Calculated properties

MgScNO [Pbcm], at 1.5 GPa
functional: DD-r2SCANH
theoretical VBM–CBM gap: 3.32 eV

orthorhombic CuInO(PO4) [Pnma, orthorhombic]
functional: r²SCAN
shortest P–O distance: 1.51 Å
shortest Cu–O distance: 1.96 Å
shortest In–O distance: 2.09 Å

tetragonal NbNiRh2 [P4/mmm, tetragonal]
functional: r²SCAN
imaginary part of the interband dielectric function at 3 eV: 36
imaginary part of the interband dielectric function at 5 eV: 7.8

tetragonal Ti2VO6 [P4_2/mnm, tetragonal]
functional: r2SCAN+U
distance to the convex hull: 21 meV atom⁻¹
crystallographic density Dx: 4.37 g cm⁻³

triclinic CdAlCl4 [P-1, triclinic], ultrathin sheet, thickness 1 layer
functional: r2SCAN+D3(BJ)
energy of cleavage: 0.16 J m⁻²

monoclinic VNbCN [C2/m, monoclinic]
functional: PBEsol+DMFT
largest long-lived d-shell local moment in the paramagnetic state: 0.210 Bohr magnetons
largest instantaneous d-shell moment m_inst: 1.775 Bohr magnetons
QP mass enhancement: 1.251

monoclinic ScAl3N4 (010) [wurtzite (11-20)] on top of tetragonal CuGaS2 (101)
functional: r2SCAN+rVV10
ideal work of separation (W_sep): 1.08 J m⁻²
smallest cross-interface atomic separation: 1.90 Å
interfacial dipole: -1.43 eV

tetragonal Zr5Co [P4/mmm, tetragonal], using the Ti5Co cell parameters
functional: PBEsol
lowest q = 0 optical phonon frequency ν_opt (minus sign if imaginary): 86.66 1/cm

TaVGaC [P-6m2]
functional: r²SCAN
V-site μ_spin magnitude (incl. SOC): 0.37 Bohr magnetons

triclinic C12H8MnN10 [P-1, triclinic]
functional: r2SCAN+rVV10
me* (DOS): 4.5 m₀
Nc at 300 K: 2.4e+20 cm^-3
energy offset of the next same-spin conduction band: 0.05 eV
hole effective mass mh*: 41 m₀
hole density-of-states effective mass: 12 m₀
NV (300 K): 1.1e+21 cm^-3

LaAgSi [P63mc]
functional: r²SCAN
volume: 23.7 Å^3/atom

orthorhombic ordered MgTe0.75S0.25 [Pmn2_1, orthorhombic], magnesium self-interstitial, in the growth limit that most favours this defect
functional: r2SCAN+rVV10 with HSE06 band edges
remark: further charges may be stable
formation energy (EF = Eg/2): 0.68 eV